At the r2SCAN+rVV10 level, triclinic CuSb₂F₁₂ (copper(II) hexafluoroantimonate) (No. 2) (at 300 K) shows a lattice thermal conductivity (b) of 2.1 W/(m K).

At the DFT-r2SCAN level, tetragonal LaHfPt₂Al (No. 119) shows a states at the Fermi level of 0.74 per eV per atom.